NiRh₂F₁₂ (#2) by hybrid DFT (HSE06) → max abs(m) in Ni atomic spheres 1.75 μB, max abs(m) in Rh atomic spheres 1.00 μB, max abs(m) in F atomic spheres 0.21 μB
Ba4Cr2WMoO12 (R-3m) by hybrid DFT (HSE06) → max abs(m) in Cr atomic spheres 2.37 μB, max abs(m) in Mo atomic spheres 1.05 μB
FeSnF₄ (#15) by hybrid DFT (HSE06) → max abs(m) in Fe atomic spheres 3.44 μB
Y₇FeBr₁₂ (#2) by hybrid DFT (HSE06) → max abs(m) in Fe atomic spheres 1.46 μB, max abs(m) in Y atomic spheres 0.13 μB